Calculated properties

cobaltous chloride (P-3m1) was studied in optB88-vdW (remark: other calculations of this phase find no net moment), where its magnetic moment equals 3.0 μB/formula unit. CsNpCuS3 (Cmcm) was studied in PBEsol+SOC, where its total spin moment per formula unit equals 2.64 μB. Within r2SCAN meta-GGA, WPt3 (C2/m) is found to have a total magnetic moment per formula unit of 0.00 μB. Within r2SCAN meta-GGA, La8RhGe5 (I-4) is found to have a net moment per formula unit of 0.58 μB. Within r2SCAN meta-GGA, FeAt3O9 (P6_3) is found to have a total magnetic moment per formula unit of 0.00 μB. MoMnCu6 (P-6m2) was studied in r2SCAN meta-GGA (remark: not the ground state), where its net moment per formula unit equals 4.30 μB. Ti2Mn3Te4 (Cm) was studied in HSE06 hybrid DFT (remark: doubtful; another spin order may be lower), where its net moment per formula unit equals 9.02 μB. Ga7AlAs8 (F-43m) was studied in r2SCAN meta-GGA, where its magnetic moment equals 0.00 μB/formula unit. Within LDA (VWN), TiIrCoAl (P4mm) (remark: doubtful) is found to have a net magnetic moment of 0.00 μB/formula unit. dicobalt diphosphate (P2_1/c) was studied in r2SCAN+U, where its magnetic moment equals 0.00 μB per formula unit. Within r2SCAN meta-GGA, YNi4Zn8 (I4/mmm) is found to have a magnetic moment of 0.00 μB per formula unit. zircon-type holmium vanadate was studied in HISS (remark: other calculations of this phase find no net moment), where its magnetic moment equals 4.00 μB per formula unit. Mg7Fe3O10 (C2/m) was studied in r2SCAN+U (remark: the magnetic order is undecided), where its net moment equals 5.04 μB/formula unit. Within r2SCAN+rVV10, uranyl selenite (P2_1/m) is found to have a magnetic moment per formula unit of 0.00 μB. Within mBEEF, VAl4 (Im-3m) (remark: another spin order may be lower) is found to have a total moment μ_tot of 0.96 μB per formula unit. CrSbF6 (R-3) was studied in PBEsol+SOC (remark: another spin order may be lower), where its total magnetic moment per formula unit equals 3.00 μB. Within r2SCAN meta-GGA, MgNiCo3O8 (R-3m) (remark: the magnetic order is undecided) is found to have a magnetic moment of 1.00 μB per formula unit. CrRh (Pm-3m) was studied in DFT (PBEsol) (remark: another spin order may be lower), where its magnetic moment equals 3.01 μB/formula unit. ZrSb (P6_3/mmc) was studied in r2SCAN+rVV10, where its total magnetic moment equals 0.00 μB per formula unit. Within DFT (PBEsol), CoAu4Cu5 (P3m1) (remark: another spin order may be lower) is found to have a magnetic moment per formula unit of 1.84 μB. Within DFT (PBEsol), MnRuPtGa (F-43m) (remark: another spin order may be lower) is found to have a magnetic moment of 4.04 μB per formula unit. LaAgZnAs2 (P3m1) was studied in HSE06 hybrid DFT, where its total magnetic moment per formula unit equals 0.00 μB. CsNaS (Pnma) was studied in HSE06 hybrid DFT, where its magnetic moment equals 0.00 μB/formula unit. TiCoPd2 (P4/mmm) was studied in DFT (PBEsol), where its total moment μ_tot equals 0.78 μB per formula unit. YbGd2In3 (P-3m1) was studied in DFT (PBEsol) (remark: another spin order may be lower), where its magnetic moment equals 14.39 μB/formula unit. CoCu3Al4 (P4/mmm) was studied in optB88-vdW, where its total moment μ_tot equals 0.26 μB per formula unit. skutterudite cobalt triphosphide was studied in HSE06 hybrid DFT, where its magnetic moment per formula unit equals 0.00 μB. V2BeP (P21/m) was studied in r2SCAN meta-GGA, where its magnetic moment equals 0.00 μB/formula unit. Within r2SCAN meta-GGA, ThFe2Al (Pmma) is found to have a total magnetic moment of 0.00 μB per formula unit. CsFeSiO4 (F-43m) was studied in r2SCAN+U, where its magnetic moment per formula unit equals 0.00 μB. Within r2SCAN meta-GGA, Ir2B3 (C2/m) is found to have a total magnetic moment per formula unit of 0.00 μB. SrTi2N2Br4 (P21/m) was studied in r2SCAN+rVV10, where its magnetic moment equals 0.00 μB per formula unit.